With DFT-r2SCAN, we obtain for NaAsS₂ (P2₁/c, monoclinic) a unit cell volume of 378.4 Å³ and a number of formula units Z of 4.